Calculations on a vacancy on the oxygen sublattice in BaGeTeO6 (P-6c2) with r²SCAN with HSE06 band edges (remark: further charges may be stable) yield a full width at half maximum of the emission band at room temperature for electron capture at charge +1 of 0.73 eV. With HSE06 hybrid DFT, we obtain for a chromium dopant on a gallium site in α-Ga4GeO8 (Wyckoff position 4i (0.24, 0, 0.64)) a full width at half maximum of the emission band at room temperature for electron capture at charge +1 of 0.71 eV. With r²SCAN with HSE06 band edges, we obtain for Cr on Nb's site in SrBi2Nb2O9 (Cmc21) an emission bandwidth at room temperature for hole capture by a center of charge -1 of 0.61 eV. Calculations on a ruthenium dopant on a tantalum site in orthorhombic Ta3N5 (frac. coords [0, 0.13, 0.56], Wyckoff symbol 8f) with r²SCAN with HSE06 band edges yield an emission bandwidth at room temperature for hole capture by a center of charge -1 of 0.43 eV. Calculations on a magnesium dopant on a copper site in AlCuTeS (Cc) with r²SCAN with HSE06 band edges (remark: further charges may be stable) yield an emission bandwidth at room temperature for hole capture by a center of charge -1 of 0.52 eV. With r²SCAN with HSE06 band edges, we obtain for a native copper interstitial in MgCu2O4 (I41/a) (remark: further charges may be stable) an emission bandwidth at room temperature for hole capture by a center of charge +1 of 0.27 eV. With r²SCAN+rVV10 with HSE06 band edges, we obtain for a vacancy on the sulfur sublattice in Ge2SeS (P21/m) a full width at half maximum of the emission band at room temperature for electron capture at charge +2 of 0.38 eV. Calculations on a fluorine dopant on an oxygen site in Al2SrGeO6 (C2/c) (frac. coords [0.18, 0.02, 0.08], Wyckoff symbol 8f) with r²SCAN with HSE06 band edges (remark: further charges may be stable) yield an emission bandwidth at room temperature for hole capture by a center of charge 0 of 0.93 eV.